Computed values

When TiMoFe2As4 (titanium molybdenum iron arsenide) (Pm, monoclinic) (in the unit cell of CrMoFe2As4) is calculated with PBEsol+DMFT, the electronic heat capacity coefficient γ is 62.072 mJ/(mol K²).
We ran r2SCAN+U on Ba2CrNbO6 (barium chromium niobium oxide) (P63/mmc, hexagonal) and found that its vibrational entropy (50 K) is 15 J/(mol K), its vibrational entropy (100 K) is 57 J/(mol K), its vibrational entropy (200 K) is 144 J/(mol K), its vibrational entropy (298 K) is 217 J/(mol K), its vibrational entropy (600 K) is 370 J/(mol K) and its vibrational entropy (1000 K) is 493 J/(mol K).
We ran DFT-r2SCAN on Ni5GaS (nickel gallium sulfide) (P4/mmm, tetragonal) and found that its energy above hull is 16 meV/atom, its cohesive energy is 4.45 eV/atom, its states at Fermi level is 0.55 per eV per atom, its unenhanced Sommerfeld coefficient is 9.17 mJ/(mol K²) and its density is 8.29 g/cm³.
When MnAuSe2 (manganese gold selenide) (R-3m, rhombohedral) is calculated with DFT-r2SCAN, the energy above hull is 54 meV/atom, the cohesive energy is 3.41 eV/atom, the states at Fermi level is 0.27 per eV per atom, the unenhanced Sommerfeld coefficient is 2.56 mJ/(mol K²), the density is 7.31 g/cm³ and the formation energy with spin-orbit coupling is -0.470 eV/atom.
When V3GaC2 (P63/mmc) is calculated with a learned potential, harmonic, at constant volume, without any electrons' part, on a structure that the potential relaxed and DFT didn't, the harmonic heat capacity at 298 K by a learned potential is 111.0 J/(mol K).
When NaIr3B2 (sodium iridium boride) (P6/mmm, hexagonal) is calculated with DFT-r2SCAN, the energy above hull is 14 meV/atom, the cohesive energy is 6.13 eV/atom, the states at Fermi level is 0.36 per eV per atom, the unenhanced Sommerfeld coefficient is 5.10 mJ/(mol K²), the density is 13.22 g/cm³ and the formation energy with spin-orbit coupling is -0.305 eV/atom.
We ran r2SCAN+U+rVV10 on Rb2CuMnI6 (rubidium copper manganese iodide) (Cm, monoclinic) and found that its energy above hull is 58 meV/atom, its states at Fermi level is 0.10 per eV per atom, its unenhanced Sommerfeld coefficient is 2.2 mJ/(mol K²), its density is 4.62 g/cm³ and its formation energy with spin-orbit coupling is -0.932 eV/atom.
When the Sc-Ru-Pd-Sn compound Sc4Ru2PdSn (R-3m, rhombohedral) is calculated with DFT-r2SCAN, the energy above hull is 86 meV/atom, the cohesive energy is 5.19 eV/atom, the states at Fermi level is 0.51 per eV per atom, the unenhanced Sommerfeld coefficient is 9.52 mJ/(mol K²), the density is 7.00 g/cm³ and the formation energy with spin-orbit coupling is -0.675 eV/atom.